{"compound": "LaY2ScS4", "space_group": "#10", "method": "r2SCAN", "optical reflectivity R at 450 nm [%]": 26, "optical reflectivity R at 550 nm [%]": 53, "optical reflectivity R at 633 nm [%]": 76, "optical reflectivity R at 650 nm [%]": 78}